CHGNet 0.3.0 (machine-learned potential) gives δ′-niobium mononitride [P6_3/mmc] (uniaxial strain ε = -1.5% along [1-100]) a lowest zone-center optical phonon frequency (negative if imaginary) of 83.61 cm⁻¹. r2SCAN meta-GGA predicts that Pt3Cu3Zn2 [Pmmm] has an absorption cross section per particle volume (C_abs/V) for a small sphere immersed in water, 400 to 700 nm of 18 μm²/μm³ and an absorption cross section per particle volume (C_abs/V) for a small sphere immersed in water, 700 to 1350 nm of 4.4 μm²/μm³. r2SCAN meta-GGA gives monoclinic Mg5Ag12Al2 intermetallic [C2/m] an atomic volume of 17.9 Å^3/atom. r2SCAN+U gives monoclinic MgMnSi2O6 [C2/c] an incompressibility of 105 GPa. r2SCAN shifted to the HSE06 gap gives orthorhombic BaSi2O2N2 [Cmc2_1] a direct absorption onset at α = 1 μm⁻¹ of 5.83 eV, a calculated absorption edge offset above E_g of 1.38 eV, a direct absorption onset at α = 10 μm⁻¹ of 6.84 eV, a direct-transition absorption coefficient α(589 nm) of 0.00 per μm and an ideal solar conversion efficiency of a 0.5 micron thick PV cell without phonon-assisted absorption of 0.0 %. r2SCAN meta-GGA predicts that rhombohedral CaFe2Ti2(PO4)6(01-12) surface [R3] (top layer 2 O (out of CaO3), then O, from the bulk band edges) has a surface ionisation energy of 8.33 eV. r2SCAN+U+rVV10 gives tetragonal CsMn4Cl9 (cesium manganese chloride) [I4_1/a] an electric field gradient V_zz at Cs of 0.41 ×10²¹ V/m², a quadrupole asymmetry parameter for cesium of 0.02, an absolute value of eQV_zz/h at the cesium nucleus of 0.034 MHz, a highest NQR transition frequency for Cs of 0.007 MHz, an electric field gradient V_zz at Mn of -1.26 ×10²¹ V/m² and a quadrupole asymmetry parameter for manganese of 0.77. r2SCAN+rVV10 gives rhombohedral K2CdGeBr6 [R3] an electron density-of-states effective mass of 0.77 m₀, a 300 K effective density of conduction-band states N_C of 1.7e+19 per cm³, a CB1–CB2 separation of 2.00 eV, an effective mass of a hole (m*_h) of 0.83 m₀, a m*_DOS,h of 2.3 m₀ and a valence-band effective DOS at 300 K of 9e+19 per cm³. r2SCAN+rVV10 predicts that monoclinic La6AlTe5 (lanthanum aluminum telluride) [C2/m] has a density of states at the Fermi energy including spin-orbit interaction of 0.50 per eV per atom. r2SCAN meta-GGA predicts that Cr2NiRu [I4/mmm] has a chromium 3d density of states at the Fermi energy per eV per chromium atom of 1.05, a nickel 3d density of states at the Fermi energy per eV per nickel atom of 0.53 and a ruthenium 4d density of states at the Fermi energy per eV per ruthenium atom of 0.83. DD-RSH-CAM gives lithium on the magnesium site (Li_Mg) in monoclinic Mg2TeSe [Cm] (at (0.75, 0, 0.21), Wyckoff 2a) (remark: further charges may be stable) a (0/-1) level relative to the valence band maximum of 0.82 eV and a (0/-1) level's depth below the conduction band minimum of 2.93 eV. CHGNet 0.3.0 (machine-learned potential) gives tetragonal Ir8Al7Co intermetallic [I4/mmm] (short dopant–dopant distance) an energy of the pair relative to the two isolated defects of 0.075 eV. r2SCAN meta-GGA predicts that cubic La12Ni6Ru intermetallic [Im-3] has an atomic volume of 26.1 Å^3/atom. HSE06 hybrid DFT gives the (20-1) surface plane of monoclinic Zn2O(SO4) [C2/m] (top layer 2 O, then O, from the bulk band edges) a surface ionisation energy of 8.77 eV. HSE06 + spin-orbit coupling predicts that Ge0.125Si0.875/Ge0.375Si0.625, pseudomorphic on Si(001) has a conduction band offset (Ge0.375Si0.625 relative to Ge0.125Si0.875) of 0.0930 eV, a valence band offset (Ge0.125Si0.875 relative to Ge0.375Si0.625) of -0.259 eV, a calculated band gap E_g of Ge0.125Si0.875 of 1.02 eV and a calculated band gap E_g of Ge0.375Si0.625 of 0.856 eV. r2SCAN meta-GGA gives cubic Hf6TaSn intermetallic [Pm-3] an ε_2 at 3 eV excluding the intraband (Drude) term of 14 and an ε_2 at 5 eV excluding the intraband (Drude) term of 8.0.